PbLaCsF6 in #159 (ordered, space group P3, 100% unlike pairs) was studied in PBEsol, where its energy relative to the P3 order with 60% unlike pairs equals 13.08 meV/atom.